Formula  Symmetry  Theory  Result
monoclinic Rb2U3OsO12  C2/m  DFT (r2SCAN)  magnetic moment per formula unit 0.00 μB
tetragonal Lu4SiSe3  I4/mmm  DFT (r2SCAN)  total spin moment per formula unit 0.00 μB